First-principles data

| Compound | Space group | Case | experimental value | Method | Remark | Result |
|---|---|---|---|---|---|---|
| Bi2YS4I | C2/m | - | - | HSE06 | - | computed minimum direct energy gap 2.097 eV |
| Pb2CdSSe2 | P-3m1 | - | - | TPSSh | - | computed minimum direct energy gap 1.041 eV |
| KNaSr2Cl6 | R3 | -0.8% biaxial strain in the (10-10) plane | - | LDA | - | computed minimum direct energy gap 5.110 eV |
| Ag2Na3H5 | C2/m | - | - | r²SCAN | - | computed minimum direct energy gap 1.954 eV |
| Ga3AlPAs3 | Amm2 | +0.75% biaxial strain in the (001) plane | - | HSE06 | - | computed minimum direct energy gap 1.645 eV; strain energy per atom 0.994 meV atom⁻¹; average in-plane stress (tensile positive) 0.944 GPa |
| C16H12O2Se9 | P-1 | - | - | LDA | - | computed minimum direct energy gap 1.009 eV |
| Ca2AuAs | Fm-3m | - | - | M06 | - | computed minimum direct energy gap 0.772 eV |
| Y2C3N6 | C2/m | -2.4% biaxial strain in the (001) plane | - | N12 | - | computed minimum direct energy gap 2.641 eV |
| CuGa2PS2 | I-4m2 | - | - | TM | - | computed minimum direct energy gap 0.588 eV |
| ZnSiN2 | R-3m | +0.8% uniaxial strain along [0001] | - | HSE06@PBE | - | computed minimum direct energy gap 4.260 eV |
| MgZnHg2Te4 | I-42m | +3% biaxial strain in the (001) plane | - | TPSSh | - | computed minimum direct energy gap 0.963 eV |
| Lu2YAlO6 | R-3 | - | - | LDA | - | computed minimum direct energy gap 4.000 eV |
| NaMgAsI6 | P312 | - | - | DD-r2SCANH | - | computed minimum direct energy gap 3.405 eV |
| PbSn4Te5 | R-3m | - | - | HSE06 | - | computed minimum direct energy gap 0.419 eV |
| α-Bi2O3 | P21/c | -1% uniaxial strain along [100] | unstrained Bi2O3 (β, tetragonal, P-421c): band gap 2.58 eV | HSE06 | - | computed minimum direct energy gap 3.549 eV |
| C10H12N2O8S2 | P-1 | at 1.5 GPa | - | rVV10 | - | computed minimum direct energy gap 3.411 eV |
| Ba2TlVO6 | I4/m | - | - | HSE06 | doubtful | computed minimum direct energy gap 2.781 eV; direction-averaged hole mass mh (harmonic mean) 0.707 m_0; isotropic shear modulus μ (Hill approximation) 69.96 GPa; Hill Young's modulus EH 181.5 GPa; second-order elastic constant C11 243.7 GPa; second-order elastic constant C12 99.18 GPa |
| Ga4BAs2Sb3 | Imm2 | - | - | HSE06 | - | computed minimum direct energy gap 0.916 eV |
| zirconium(IV) nitride (Zr3N4) | R-3m | +0.8% biaxial strain in the (0001) plane | unstrained Zr3N4 (cubic (c-Zr3N4), I-43d): band gap 1.6 eV | GW (G0W0 from HSE06) | - | computed minimum direct energy gap 1.803 eV |
| C14H24Si2 | C2/m | at 2 GPa | - | HISS | - | computed minimum direct energy gap 5.967 eV; direction-averaged hole mass mh (harmonic mean) 2.218 m_0 |
| KIrS2 | P-3m1 | - | - | DD-r2SCANH | - | computed minimum direct energy gap 2.446 eV |
| Mg3AsCl3 | Pm | - | - | GAM | - | computed minimum direct energy gap 1.367 eV |
| Pb2Hg6Se4Te3S | Fmm2 | - | - | HSE06 | - | computed minimum direct energy gap 0.827 eV |
| hafnia (HfO2) | C2/m | (100) slab, 5.2 Å film | bulk HfO2 (phase not stated): smallest direct gap 5.9 eV | PBEsol | - | computed minimum direct energy gap 4.133 eV |
| HfSn2PtSe8 | Cm | 2D sheet, 1 layer | - | HLE17 | - | computed minimum direct energy gap 1.303 eV |
| LuOI | P4/nmm | on the lattice of LaOI | - | r2SCAN+D3(BJ) | - | computed minimum direct energy gap 3.543 eV |
| SiS2 | P3221 | - | - | HSE06 | - | computed minimum direct energy gap 3.705 eV |
| Al4C2SSe | I-4 | - | - | HSE06 | - | computed minimum direct energy gap 2.295 eV; direction-averaged hole mass mh (harmonic mean) 0.449 m_0 |
| BaSr3SbBr5 | Imm2 | -2.4% biaxial strain in the (010) plane | - | LDA | - | computed minimum direct energy gap 1.038 eV |
| Ba2Y2O5 | P4/mmm | - | - | DSH | - | computed minimum direct energy gap 4.739 eV |
| LiNbO3-type ZnTiO3 | R3c | - | ZnTiO3 (R-3): band gap 3.06 eV | vdW-DF-cx | - | computed minimum direct energy gap 3.041 eV |
| KAsF6 | R-3 | -3% uniaxial strain along [0001] | - | HSE06 | - | computed minimum direct energy gap 8.176 eV |